Simulation summary

We ran r2SCAN with HSE06 band edges on an interstitial H atom in Ga2 O4 Sr1 (space group P21/c) (at the chemical potential limit most favorable to the defect) and found that its formation energy with Fermi level in mid gap is 0.21 eV.
When In1 Y5 Zn4 (space group P4/mmm) is calculated with r²SCAN, the interband ε2 (0.5 eV) is 27, the interband ε2 (0.75 eV) is 10, the interband ε2 (1 eV) is 15, the interband ε2 (1.25 eV) is 22, the interband ε2 (1.5 eV) is 23 and the interband ε2 (2 eV) is 20.
We ran HSE06 on the (001) surface plane of stannite Cu2FeSnS4 (top layer a half layer of Cu, then 2 S, from the bulk band edges) and found that its surface ionization energy is 5.53 eV.
When C24H8O6 (space group P21/c) is calculated with r2SCAN+rVV10, the hole mass (at 11° from [101]) is 3.2 m_e, the hole mass (along b) is 5.3 m_e and the hole mass (at 25° from a) is 14 m_e.
When P1 S2 Sc4 Te1 (space group Imma) is calculated with optB88-vdW, the density of states within about 0.4 eV of the Fermi level is 0.528 states/eV per atom.
When electron transport in Ni1 O2 (space group R-3m) is calculated with r2SCAN+U + SOC, the highest power factor over relaxation time (300 K) is 24 ×10¹⁰ W/(m K² s), the highest power factor over relaxation time (600 K) is 62 ×10¹⁰ W/(m K² s) and the highest power factor over relaxation time (900 K) is 92 ×10¹⁰ W/(m K² s).
We ran r²SCAN on Ba1 P1 Pd1 (space group P213) and found that its colour CIELAB (L*) is 70, its colour CIELAB (a*) is 5, its colour CIELAB (b*) is 6 and its colour CIELAB (C*) is 8.
When C2 N3 Ti2 W3 (space group P-6m2) is calculated with r²SCAN, the density is 11.62 g/cm³, the mean distance to the nearest neighbour is 2.142 Å, the lattice constant a is 2.901 Å, the lattice constant c is 13.99 Å and the mean distance from the Ti site to its 6 nearest neighbours is 2.196 Å.
When O2 Sn1 Sr1 (space group Pmmn) is calculated with HSE06+D3, the net moment is 0.00 μB/atom.
When Cl4 F3 H1 K2 V2 (space group Fmmm) is calculated with r²SCAN (remark: doubtful: it includes the strain energy of another functional's geometry), the energy of formation is -2.16 eV/atom.
We ran r2SCAN+rVV10 on Bi1 Sb1 (space group Pmma) and found that its states at the Fermi level is 0.090 per eV per atom.
We ran r2SCAN+rVV10 and r2SCAN on Cd1 In4 P4 Se1 (space group R3m) (remark: signs depend on the cell's orientation) and found that its piezoelectric strain coefficient (d15) is -1.6 pC/N, its piezoelectric strain coefficient (d22) is -0.8 pC/N, its piezoelectric strain coefficient (d31) is -0.7 pC/N and its piezoelectric strain coefficient (d33) is 1.3 pC/N.
When Fe1 Ni3 S4 (space group P-43m) is calculated with PBEsol, the bulk modulus is 54 GPa.
When a N-on-P substitution in Mn1 P4 (space group Cc) (Wyckoff 4a (0.29, 0.06, 0.52), at the chemical potential limit that most favors the defect) is calculated with r2SCAN with HSE06 band edges, the formation energy with Fermi level at valence band top (charge 0) is 2.13 eV and the formation energy with Fermi level at valence band top (charge -2) is 5.28 eV.
We ran r²SCAN on La2IrAgZn4 (space group Amm2) and found that its volume is 20.0 Å³/atom.
When Sc6InAl (space group P4/mmm) is calculated with r²SCAN, the volume is 22.5 Å³/atom.